Calculated properties

We ran r2SCAN+U on FeVSbO₆ (No. 102) (for T = 600 K) and found that its median mean free path of heat-carrying phonons is 20 nm, its median group velocity of heat-carrying phonons is 3.9 km/s and its median τph (heat carriers) is 3.6 ps.
We ran r2SCAN on SrAlH₄I (No. 12) and found that its me* (15° from c*) is 0.51 m_e, its conduction-band effective mass along b is 0.52 m_e and its electron effective mass along a direction 15° from [100] is 1.6 m_e.
When Pmmn TaNi3(010) on Fd-3m Ti2C(100) is calculated with r2SCAN+rVV10, the W_sep is 5.12 J m⁻², the smallest cross-interface atomic separation is 1.87 angstrom and the contact potential Vc is 0.904 eV.
When HfNiBi (No. 51) is calculated with r2SCAN, the atomic volume is 22.3 Å3/atom.
When Mn₂GaC (No. 166) is calculated with r2SCAN, the (ρλ)_max (worst transport axis) is 37.3 ×10⁻¹⁶ Ω m².
When electrons in Cs4Sb2O5 (Cm) is calculated with r2SCAN with spin–orbit coupling, the S (300 K, doping 1e+18 cm⁻³) is -588 uV/K, the S (300 K, doping 1e+19 cm⁻³) is -392 uV/K, the S (300 K, doping 1e+20 cm⁻³) is -213 uV/K and the S (300 K, doping 1e+21 cm⁻³) is -89 uV/K.
We ran HSE06 on Ca₂PbF₈ (No. 12) and found that its theoretical E_gap is 4.78 eV.
When Ta4VRu5 (P4/mmm) is calculated with r2SCAN, the NN V–Ru separation is 2.57 angstrom and the NN Ta–Ru separation is 2.69 angstrom.
When a L21 Co₂FeGa(1 0 0) slab (outermost layer FeGa, subsurface 2 Co) is calculated with r2SCAN, the work function is 3.93 eV.
When Cs2NaAlCl6 (Fm-3m) is calculated with HSE06, the theoretical direct gap Eg^dir is 5.58 eV and the theoretical fundamental gap including spin–orbit effects is 5.56 eV.
When Xe (P63/mmc) is calculated with HSE06+BSE, the lowest direct exciton binding energy is 1.553 eV, the EX (lowest bright state) is 5.830 eV and the 589 nm refractive index with excitonic contributions included is 1.602. Experiment gives Xe (solid, Fm-3m) an exciton binding energy of 1.02 eV (depends on the exciton model applied) and a refractive index of 1.49 (at 488 nm, 60 K).
When In4AsP3 (Amm2) is calculated with r2SCAN+rVV10, the density of states effective mass for electrons is 0.062 m_e, the NC (300 K) is 3.9e+17 per cm³, the E_CB2 − E_CB1 is 0.76 eV, the hole mass is 0.45 m_e, the density of states effective mass of holes is 0.90 m_e and the NV (300 K) is 2.1e+19 per cm³.
When H in an interstitial position in anti-CdCl2-type dicesium oxide (Δμ at the growth limit of lowest defect ΔHf) is calculated with r2SCAN+rVV10 with HSE06 band edges (remark: further charges may be stable), the ΔHf (EF = E_VBM + Eg/2) is -0.26 eV.
When Ca₄Sn₃GeN₈ (No. 166) is calculated with r2SCAN, the Eg (r2SCAN, no SOC) is 1.87 eV.
We ran r2SCAN+rVV10 on La4BiSb2P (P2/m) and found that its occupied Bi 6p band center relative to the Fermi level is -1.61 eV, its 5s orbital population per Sb atom (occupied states) is 1.5, its occupied Sb 5s band center relative to the Fermi level is -8.40 eV, its 5p orbital population per Sb atom (occupied states) is 3.8, its occupied Sb 5p band center relative to the Fermi level is -1.59 eV and its 3p orbital population per P atom (occupied states) is 4.0.
We ran r2SCAN+rVV10 on Ra(OH)₂·3H₂O (No. 62) and found that its hull distance is 0.0 meV atom⁻¹, its atomisation energy per atom is 3.87 eV per atom, its density is 4.01 g/cm3 and its E_form (SOC) is -1.397 eV per atom.
We ran r2SCAN+rVV10 on C₆H₄BrHgNO₂ (No. 15) and found that its electric field gradient Vzz at N is -4.92 ×10²¹ V/m², its absolute value of the nuclear quadrupole coupling constant of nitrogen is 2.43 MHz, its position of the highest-frequency peak in the nitrogen NQR spectrum is 1.90 MHz, its electric field gradient Vzz at Br is -27.1 ×10²¹ V/m² and its ηQ(Br) is 0.65.
When NpMn₂Si₂ (No. 139) is calculated with r2SCAN, the 450 nm reflectance is 45 %, the 550 nm reflectance is 50 %, the 633 nm reflectance is 52 % and the 650 nm reflectance is 53 %.
We ran r2SCAN on MgZnSe2 (P3m1) (remark: has imaginary modes) and found that its maximum imaginary frequency in the phonon spectrum (given as negative) is -26 cm-1, its highest phonon frequency ω_max is 314 cm-1 and its highest Γ-point LO phonon wavenumber is 314 cm-1.
We ran r2SCAN+U+rVV10 on Tl₂MnBr₄Cl (No. 123) and found that its average Bader charge of Tl is 0.74 e, its average Bader charge of Mn is 1.46 e, its average Bader charge of Br is -0.56 e and its average Bader charge of Cl is -0.69 e.
When a Ca₂CrN₃(0 1 0) slab (No. 15) is calculated with r2SCAN (remark: on (010), nearest to Ca and N), the NH₃ dissociation barrier relative to the adsorbed molecule at the r2SCAN level is 0.14 eV, the transition-state energy ETS for dissociative adsorption of NH₃ (r²SCAN) is -0.68 eV and the r2SCAN energy of NH₃ fragments coadsorbed on neighboring sites is -1.79 eV.
We ran r2SCAN on Ti₃VMo₄ (No. 71) and found that its atomic volume is 15.4 Å3/atom.
When S on As's site in Ti2Ru3As2 (R3m) (site 3a at 0 0 0.74) is calculated with r2SCAN with HSE06 band edges, the (-1/+1) thermodynamic transition level above the valence band edge is 0.68 eV and the (-1/+1) thermodynamic transition level below the conduction band edge is 0.21 eV.
We ran r2SCAN+rVV10 with HSE06 band edges on a film of orthorhombic Zn₂SnO₄(001) [spinel (100)] on cubic BaSnO₃(110), coincidence cell 2 and found that its ΔEv (Zn₂SnO₄ relative to BaSnO₃) is 0.874 eV and its ΔEc (Zn₂SnO₄ relative to BaSnO₃) is 1.11 eV.
We ran r2SCAN and HSE06 on BaCrTeO₆ (No. 5) and found that its band center of the strongest IR absorption is 455 cm-1, its highest infrared intensity among the vibrational modes is 1018 km/mol, its total infrared intensity is 6589 km/mol and its highest polar longitudinal optical phonon frequency is 741 cm-1.
When TlBaNpS₄ (No. 107) is calculated with r2SCAN+rVV10, the hull distance is 151 meV atom⁻¹, the atomisation energy per atom is 4.62 eV per atom, the density is 5.64 g/cm3 and the E_form (SOC) is -1.480 eV per atom.
When I41/a SrWO4(101) on P63/mmc InSe(0001) is calculated with r2SCAN+rVV10 with HSE06 band edges, the ΔEv (SrWO₄ relative to InSe) is -1.18 eV and the ΔEc (SrWO₄ relative to InSe) is 3.65 eV.
When CaCd₂ZnSe₄ (No. 82) is calculated with r2SCAN+rVV10, the aa component of the lattice thermal conductivity tensor at 300 K (BTE with r2SCAN force constants) is 2.11 W/(m·K), the κ_lat,b (300 K, BTE, r2SCAN) is 2.11 W/(m·K), the lattice thermal conductivity along [001] at 300 K obtained by solving the BTE with r2SCAN force constants is 1.63 W/(m·K), the phonon mean free path at which the normalized cumulative κL reaches 0.5 (BTE with r2SCAN, T = 300 K) is 28.0 nm, the direction-averaged phonon thermal conductivity of the isotopically pure crystal at 300 K from the Boltzmann transport equation with r2SCAN is 1.96 W/(m·K) and the 4ph scattering rate Γ_4ph normalised by the total rate for heat-carrying modes at 300 K (BTE with r2SCAN force constants) is 17.3 %.
We ran r2SCAN on Ba₂NbOS₃ (No. 71) and found that its modulus of rigidity is 38.5 GPa, its Young's modulus is 98.3 GPa, its Poisson's ratio ν is 0.28, its density is 4.88 g/cm3, its B is 71.9 GPa and its elastic anisotropy index Aᵁ is 1.6.
When Ni substituting for Sc in scandium oxide chloride (ScOCl) (No. 59) is calculated with HSE06, the (0/+1) thermodynamic transition level above the valence band edge is 0.79 eV, the (0/+1) thermodynamic transition level below the conduction band edge is 5.20 eV, the (-1/0) thermodynamic transition level above the valence band edge is 1.29 eV, the (-1/0) thermodynamic transition level below the conduction band edge is 4.71 eV, the (-2/-1) thermodynamic transition level above the valence band edge is 5.37 eV and the (-2/-1) thermodynamic transition level below the conduction band edge is 0.63 eV.
When H in an interstitial position in HgZn₃Se₄ (No. 31) is calculated with r2SCAN+rVV10 with HSE06 band edges, the (-1/+1) thermodynamic transition level above the valence band edge is 1.46 eV and the (-1/+1) thermodynamic transition level below the conduction band edge is 0.23 eV.
When VTiSiC3 (P3m1) (at 6 GPa) is calculated with r2SCAN, the unit cell dimension a is 3.132 angstrom, the c-axis lattice parameter is 7.952 angstrom, the density is 4.006 g/cm3, the mean NN distance is 1.907 angstrom, the d_min(Ti–first shell) is 1.986 angstrom and the first-shell Ti bond distance (max.) is 2.085 angstrom.